First-principles data

- tetragonal Zr2Ti5Co2Zn in P4/mbm: r²SCAN Zr 4d contribution to N(E_F) in states per eV per Zr atom 1.09, Ti 3d contribution to N(E_F) in states per eV per Ti atom 1.12, Co 3d contribution to N(E_F) in states per eV per Co atom 0.38, Zn 3d contribution to N(E_F) in states per eV per Zn atom 0.020
- monoclinic Ca2Ge4AsP3 in Pm: rVV10 average volume per atom 22.4 A^3/atom
- monoclinic MnAlBr6 in C2/m: r²SCAN+U+rVV10 formation energy -1.01 eV per atom
- trigonal Pd3AgCu2 in P-3m1: r²SCAN average volume per atom 14.2 A^3/atom